Simulation summary

formula  symmetry  method  result
HfMoO8W2  No. 10  AM05  unit cell volume 137.3 Å³; number of formula units Z 1
CeP4Rh4Y3  No. 5  PET-OMat-S (machine-learned potential)  unit cell volume (Z = 2) 452.7 Å³
Sr2SnPbO6  Cm  DFT-HSE06  unit-cell volume 311.4 Å³; number of atoms in the cell 20; volume per atom 15.57 Å³
Mo3O12W  No. 6  rev-vdW-DF2  volume of the conventional unit cell 204.0 Å³; number of atoms in the cell 16
C2SiSnTi4  No. 187  DFT-r2SCAN  volume of the unit cell 111.0 Å³; number of formula units Z 1; volume per atom 13.87 Å³
Cu  Fm-3m  SevenNet-0 (machine-learned potential)  unit cell volume 47.15 Å³; number of atoms in the cell 4
Rb2S4SrZn2  No. 12  DFT-PBEsol  unit-cell volume 463.2 Å³; number of atoms in the cell 18; volume per atom 25.73 Å³
Ni2SbSn  No. 187  DFT-PBEsol  unit-cell volume 66.90 Å³; number of formula units Z 1; volume per atom 16.73 Å³